Calculated properties

crystal	space group	method	remark	total spin moment per formula unit [μB]
inverse perovskite Sr3GeO	Pnma	r2SCAN+rVV10	-	0.00
AlCuPu	P-62m	DFT-r2SCAN	-	0.00
SnTl2Br2F4	C2/m	r2SCAN+rVV10	-	0.00
Ga2MnSr2O6	Cmce	PBE+U	another spin order may be lower	4.99
Li2EuSiSe4	I-42m	DFT-r2SCAN	-	0.00
ZrScTlS4	C2/c	r2SCAN+rVV10	-	0.00
Pt2MnCoO6	Cmmm	DFT-r2SCAN	-	4.0
Al4NiCo2Ru	P4/mmm	MVS	another spin order may be lower	0.52
GaY3S6	Cmc21	DFT-r2SCAN	-	0.00
AlCu2Pt2Co	Fmm2	DFT-PBEsol	another spin order may be lower	1.19
Ga2Fe7La3	R-3m	DFT-r2SCAN	-	0.00
LuPbO2Br	Cmcm	r2SCAN+rVV10	-	0.00